Calculated properties

Formula & Symmetry & Case & Functional & Remark & Result \\
\hline
C13H9NO4 & P-1, no. 2 & - & r2SCAN+rVV10 & - & cell volume per atom 9.2 A^3/atom \\
CrS4SnZn & Imma, no. 74 & - & r²SCAN & - & 3d-projected local density of states at the Fermi level per eV per zinc atom 0.005; 3d-projected local density of states at the Fermi level per eV per chromium atom 1.07; 5s-projected local density of states at the Fermi level per eV per tin atom 0.43; 5p-projected local density of states at the Fermi level per eV per tin atom 0.043; 3p-projected local density of states at the Fermi level per eV per sulfur atom 0.23 \\
Cd2MgO3 & Cc, no. 9 & - & r²SCAN & signs depend on the cell's orientation & e31 component of the piezoelectric stress tensor -0.45 C m⁻²; e32 component of the piezoelectric stress tensor -0.50 C m⁻²; e33 component of the piezoelectric stress tensor 1.03 C m⁻²; e35 component of the piezoelectric stress tensor 0.04 C m⁻² \\
Cu3SbSe4 & I-42m, no. 121 & positive charge carriers (holes) & r2SCAN with spin–orbit coupling & The undoped crystal's own electrons and holes change the coefficient by 10 μV/K or more up to 10²¹ per cm³ at 300 K, up to 10²¹ at 600 K and up to 10²¹ at 900 K, and the second set's often at heavier doping and lower temperature too. Those values hang on the overlap, and on giving electrons and holes the same relaxation time. r2SCAN can close a real gap. HSE06 gives these bands no gap & Seebeck coefficient (1e+18 cm⁻³ doping, 600 K) 36 μV K⁻¹; Seebeck coefficient (1e+19 cm⁻³ doping, 600 K) 36 μV K⁻¹; Seebeck coefficient (1e+20 cm⁻³ doping, 600 K) 37 μV K⁻¹; Seebeck coefficient (1e+21 cm⁻³ doping, 600 K) 44 μV K⁻¹ \\
clinopyroxene CaZnGe2O6 & C2/c & Ge vacancy, in the growth that favours it most & r2SCAN with HSE06 band edges & - & ΔEf(q = +2) with the Fermi energy at the VBM 2.46 eV; ΔEf(q = +1) with the Fermi energy at the VBM 3.27 eV; ΔEf(q = 0) with the Fermi energy at the VBM 4.45 eV; ΔEf(q = -1) with the Fermi energy at the VBM 6.74 eV; ΔEf(q = -3) with the Fermi energy at the VBM 12.37 eV; ΔEf(q = -4) with the Fermi energy at the VBM 15.66 eV \\
Cu3Au-type Ir3Nb & - & +3% [111] uniaxial strain & r²SCAN & - & frequency of the lowest Γ-point optical mode (negative values denote imaginary frequencies) 112.6 1/cm \\
Br2ClInMn & P21/m, no. 11 & - & r2SCAN+U+rVV10 & - & In quadrupolar coupling constant CQ (absolute value) 59.8 MHz; highest NQR transition frequency for In 9.90 MHz; EFG Vzz (Cl) 6.25 ×10²¹ V/m²; chlorine electric field gradient (EFG) asymmetry parameter 0.24; Cl quadrupolar coupling constant CQ (absolute value) 12.4 MHz; highest NQR transition frequency for Cl 6.24 MHz \\
ZnC4N2H4I2 & P21/m, no. 11 & - & r2SCAN+rVV10 & - & electron effective mass m* 3.50 m_e \\